[DFT-r2SCAN] Y₂Ta₂C₃ (C2/m): energy above the hull (EAH) = 28 meV per atom, atomisation energy per atom = 7.30 eV per atom, density of states at the Fermi level = 0.35 per eV per atom, bare Sommerfeld coefficient = 5.88 mJ/(mol K²), density = 8.72 g/cm³, DFT+SOC formation energy = -0.585 eV per atom
[DFT-r2SCAN] Pd₂Cu (I4/mmm): energy above the hull (EAH) = 0.0 meV per atom, atomisation energy per atom = 4.11 eV per atom, density of states at the Fermi level = 0.96 per eV per atom, bare Sommerfeld coefficient = 6.81 mJ/(mol K²), density = 11.07 g/cm³
[DFT-r2SCAN] Nb₈Rh (I4/mmm): energy above the hull (EAH) = 0.0 meV per atom, atomisation energy per atom = 6.48 eV per atom, density of states at the Fermi level = 0.78 per eV per atom, bare Sommerfeld coefficient = 16.47 mJ/(mol K²), density = 8.95 g/cm³
[DFT-r2SCAN] TmRuGa₃ (Pm-3m): energy above the hull (EAH) = 0.0 meV per atom, density of states at the Fermi level = 0.30 per eV per atom, bare Sommerfeld coefficient = 3.55 mJ/(mol K²), density = 9.41 g/cm³
[DFT-r2SCAN] W₂Ga₅ (P4/mbm): energy above the hull (EAH) = 125 meV per atom, atomisation energy per atom = 4.26 eV per atom, density of states at the Fermi level = 0.40 per eV per atom, bare Sommerfeld coefficient = 6.65 mJ/(mol K²), density = 10.68 g/cm³, DFT+SOC formation energy = 0.055 eV per atom
[DFT-r2SCAN] Fe₂Pt₅Ge (Pbam): energy above the hull (EAH) = 58 meV per atom, atomisation energy per atom = 5.51 eV per atom, density of states at the Fermi level = 0.57 per eV per atom, bare Sommerfeld coefficient = 10.72 mJ/(mol K²), density = 16.49 g/cm³, DFT+SOC formation energy = -0.278 eV per atom
[r2SCAN+rVV10] La₆Sb₂AsTe₃ (C2/m): energy above the hull (EAH) = 7 meV per atom, atomisation energy per atom = 5.24 eV per atom, density of states at the Fermi level = 0.43 per eV per atom, bare Sommerfeld coefficient = 12.2 mJ/(mol K²), density = 6.36 g/cm³, DFT+SOC formation energy = -1.777 eV per atom
[r2SCAN+rVV10] Ge₃AsTe₄ (Imm2): energy above the hull (EAH) = 84 meV per atom, atomisation energy per atom = 3.13 eV per atom, density of states at the Fermi level = 0.32 per eV per atom, bare Sommerfeld coefficient = 6.00 mJ/(mol K²), density = 6.40 g/cm³, DFT+SOC formation energy = 0.036 eV per atom
[DFT-r2SCAN] SrPt₂Zn₂ (I4/mmm): energy above the hull (EAH) = 11 meV per atom, atomisation energy per atom = 3.97 eV per atom, density of states at the Fermi level = 0.29 per eV per atom, bare Sommerfeld coefficient = 3.35 mJ/(mol K²), density = 10.4 g/cm³, DFT+SOC formation energy = -0.723 eV per atom
[r2SCAN+U] Sr₅Fe₃W₂O₁₅ (I4/m): energy above the hull (EAH) = 8 meV per atom, density of states at the Fermi level = 0.11 per eV per atom, bare Sommerfeld coefficient = 6.8 mJ/(mol K²), density = 6.50 g/cm³, density of states at the Fermi energy including spin-orbit interaction = 0.11 per eV per atom
[DFT-r2SCAN] Ta₄Mn₃Ru (Pmmm): energy above the hull (EAH) = 8 meV per atom, atomisation energy per atom = 6.18 eV per atom, density of states at the Fermi level = 0.26 per eV per atom, bare Sommerfeld coefficient = 4.80 mJ/(mol K²), density = 14.14 g/cm³, DFT+SOC formation energy = -0.213 eV per atom
[DFT-r2SCAN] BaIrGe₃ (I4mm): energy above the hull (EAH) = 0.0 meV per atom, atomisation energy per atom = 4.72 eV per atom, density of states at the Fermi level = 0.34 per eV per atom, bare Sommerfeld coefficient = 3.95 mJ/(mol K²), density = 8.53 g/cm³, DFT+SOC formation energy = -0.556 eV per atom
[DFT-r2SCAN] Ba₂Rh₅B₄ (Fmmm): energy above the hull (EAH) = 6 meV per atom, atomisation energy per atom = 5.63 eV per atom, density of states at the Fermi level = 0.44 per eV per atom, bare Sommerfeld coefficient = 11.4 mJ/(mol K²), density = 8.35 g/cm³
[DFT-r2SCAN] MgAg₄Zn₄ (I4/mmm): energy above the hull (EAH) = 32 meV per atom, atomisation energy per atom = 2.18 eV per atom, density of states at the Fermi level = 0.25 per eV per atom, bare Sommerfeld coefficient = 5.22 mJ/(mol K²), density = 8.30 g/cm³
[DFT-r2SCAN] YPt₄Ga₂Al (R-3m): energy above the hull (EAH) = 52 meV per atom, atomisation energy per atom = 5.51 eV per atom, density of states at the Fermi level = 0.22 per eV per atom, bare Sommerfeld coefficient = 4.08 mJ/(mol K²), density = 12.74 g/cm³, DFT+SOC formation energy = -0.966 eV per atom
[DFT-r2SCAN] LaPt₄In₆ (I-42m): energy above the hull (EAH) = 9 meV per atom, atomisation energy per atom = 4.48 eV per atom, density of states at the Fermi level = 0.18 per eV per atom, bare Sommerfeld coefficient = 4.6 mJ/(mol K²), density = 10.8 g/cm³, DFT+SOC formation energy = -0.729 eV per atom